Calculated properties

TaCsS4 in P-1 was studied in hybrid DFT (HSE06), where its magnetic moment equals 0.00 μB per formula unit.